First-principles data

Q: What does DFT-PBE give for LaAuSi [I41md]?
A: The unit cell volume is 281.7 Å³ and the number of formula units Z is 4.

Task: estimate the SevenNet-0 (machine-learned potential) result for RbFe2As2 [I4/mmm].
Answer: unit cell volume (Z = 2) 209.8 Å³